First-principles data

Within r²SCAN, Cd2Al2S5 in P-3m1 is found to have a shallow-donor binding energy in the hydrogenic effective-mass approximation of 62.2 meV, a donor Bohr radius of 10.9 Å and an effective static dielectric constant seen by a point charge of 10.7. MgAl2SnN4 in I-42m was studied in r²SCAN, where its shallow-donor binding energy in the hydrogenic effective-mass approximation equals 50.4 meV, its donor Bohr radius equals 16.2 Å and its effective static dielectric constant seen by a point charge equals 8.8. CsSm2CuSe4 in Cmcm was studied in r2SCAN+rVV10, where its shallow-donor binding energy in the hydrogenic effective-mass approximation equals 60.3 meV, its donor Bohr radius equals 8.3 Å and its effective static dielectric constant seen by a point charge equals 14.5.